r²SCAN+rVV10 predicts that Ge1 S2 [P21/c, No. 14] has a volume of the conventional unit cell of 290.0 Å³ and a number of atoms in the cell of 12.

optB88-vdW predicts that CdI2-type HfS2 has a unit cell volume of 66.97 Å³ and a number of atoms in the cell of 3.